Computed values

## 3C-SiC [No. 216], O on the C site paired with a vacant Si site
HSE06 hybrid DFT results
defect magnetic moment μ in the q = +1 state: 1 μB
defect magnetic moment μ in the q = 0 state: 2 μB
defect magnetic moment μ in the q = -1 state: 1 μB

## monoclinic HfO2 [P21/c], S on O's site next to interstitial F
HSE06 hybrid DFT results
remark: S_O–F_i(+3) can rearrange into a lower defect; S_O–F_i can rearrange into a lower defect; the host may rearrange around S_O–F_i(+3)
defect magnetic moment μ in the q = +3 state: 0 μB

## HfZrO4 [Pc], Y on Hf's site next to Y on Zr's site, an ordered alloy
HSE06 hybrid DFT results
remark: the host may rearrange around Y_Hf–Y_Zr(+2)
defect magnetic moment μ in the q = +2 state: 2 μB

## α-Al2O3, vacant Al site
HSE06 hybrid DFT results
remark: v_Al can rearrange into a lower defect
defect magnetic moment μ in the q = -1 state: 2 μB
defect magnetic moment μ in the q = -2 state: 1 μB
defect magnetic moment μ in the q = -3 state: 0 μB

## wurtzite ZnO [P63mc], F on O's site next to Mg on Zn's site
HSE06 hybrid DFT results
defect magnetic moment μ in the q = +1 state: 0 μB

## alpha-quartz SiO2, C on the O site paired with Ga on the Si site
HSE06 hybrid DFT results
remark: C_O–Ga_Si(+1) has rearranged away from the named sites; C_O–Ga_Si can rearrange into a lower defect
defect magnetic moment μ in the q = +1 state: 0 μB

## wurtzite GaN, As on the N site paired with In on the Ga site
HSE06 hybrid DFT results
defect magnetic moment μ in the q = +1 state: 1 μB
defect magnetic moment μ in the q = 0 state: 0 μB

## 2H-AlN, Hf on the Al site paired with Si on the Al site
HSE06 hybrid DFT results
remark: the host may rearrange around Hf_Al–Si_Al(-2)
defect magnetic moment μ in the q = -2 state: 0 μB